Simulation summary

formula & space group & functional & result \\
\hline
C2TaZr & P4/mmm, #123 & PBEsol & cell volume V 46.99 Å³; number of atoms in the cell 4 \\
MoPd & Pmma, #51 & MACE-MPA-0 (machine-learned potential) & cell volume V 61.04 Å³; number of formula units Z 2; volume per atom 15.26 Å³ \\